Calculations on CsHf12N15 [P-31m] with DFT (r2SCAN) yield a volume of the conventional unit cell of 420.8 Å³ and a number of formula units Z of 1.

With DFT (PBEsol), we obtain for Hf2OF5 [Immm] a volume of the conventional unit cell of 274.1 Å³ and a number of atoms in the cell of 16.

With r2SCAN+rVV10, we obtain for SiBCP [R3m] a volume of the conventional unit cell (hexagonal axes) of 134.5 Å³ and a number of formula units Z of 3.

Calculations on Cs6YSb3 [P21/m] with r2SCAN+rVV10 yield a volume of the conventional unit cell (20 atoms) of 961.8 Å³.

Calculations on Ruddlesden-Popper barium orthostannate with rigid-ion Morse (force field) yield a volume of the conventional unit cell of 229.1 Å³ and a number of atoms in the cell of 14.

With DFT (r2SCAN), we obtain for O3-type sodium chromium disulfide a volume of the conventional unit cell (hexagonal axes) of 214.6 Å³, a number of formula units Z of 3 and a volume per atom of 17.88 Å³.

Calculations on monoclinic Cr3Se4 with PET-OMat-S (machine-learned potential) yield a volume of the conventional unit cell (Z = 2) of 281.0 Å³.

With hybrid DFT (HSE06), we obtain for Ga3Al3Sb2PAs3 [Cm] a volume of the conventional unit cell (Z = 2) of 583.1 Å³.

With DFT (PBEsol), we obtain for Sc2GaAl2Sb5 [Cc] a volume of the conventional unit cell (40 atoms) of 1247 Å³ and a volume per atom of 31.16 Å³.

With DFT (r2SCAN), we obtain for HfAgGe2 [P4/nmm] a volume of the conventional unit cell of 141.8 Å³, a number of formula units Z of 2 and a volume per atom of 17.73 Å³.

With r2SCAN+rVV10, we obtain for Cs5S2F [C2/c] a volume of the conventional unit cell of 1170 Å³, a number of atoms in the cell of 32 and a volume per atom of 36.57 Å³.

Calculations on Mg2Cd2ZnS3Se2 [Cm] with hybrid DFT (HSE06) yield a volume of the conventional unit cell of 490.0 Å³ and a number of formula units Z of 2.

With PBE+U, we obtain for BaLaV2O6 [P4/mmm] a volume of the conventional unit cell of 125.8 Å³ and a number of atoms in the cell of 10.

With r2SCAN+rVV10, we obtain for Tl3Bi2PuSe6 [C2/m] a volume of the conventional unit cell of 712.3 Å³, a number of formula units Z of 2 and a volume per atom of 29.68 Å³.

With SCAN, we obtain for hydrophilite (calcium chloride) a volume of the conventional unit cell (6 atoms) of 165.4 Å³.

Calculations on Fr2Cs2CuBr3 [Cmmm] with DFT (PBEsol) yield a volume of the conventional unit cell of 763.2 Å³ and a number of atoms in the cell of 16.

Calculations on La5Ga2 [Ibam] with MACE-MPA-0 (machine-learned potential) yield a volume of the conventional unit cell of 849.5 Å³ and a number of formula units Z of 4.

With DFT (PBEsol), we obtain for potassium chloride (KCl) a volume of the conventional unit cell of 243.4 Å³ and a number of atoms in the cell of 8.

Calculations on ZrNb3MoN5 [Imm2] with PET-OMat-S (machine-learned potential) yield a volume of the conventional unit cell of 222.2 Å³ and a number of formula units Z of 2.

Calculations on B2 CoFe with MACE-MPA-0 (machine-learned potential) yield a volume of the conventional unit cell (Z = 1) of 23.32 Å³ and a volume per atom of 11.66 Å³.

Calculations on InTe [Fm-3m] with DFT (r2SCAN) yield a volume of the conventional unit cell (Z = 4) of 241.9 Å³.

With DFT (r2SCAN), we obtain for Sm9Ga4 [I4/m] a volume of the conventional unit cell of 723.1 Å³ and a number of atoms in the cell of 26.

Calculations on CuNbCl6 [Cm] with r2SCAN+rVV10 yield a volume of the conventional unit cell of 380.0 Å³ and a number of atoms in the cell of 16.

With DFT (r2SCAN), we obtain for BaAu2Sn2 [P4/nmm] a volume of the conventional unit cell (Z = 2) of 263.2 Å³ and a volume per atom of 26.32 Å³.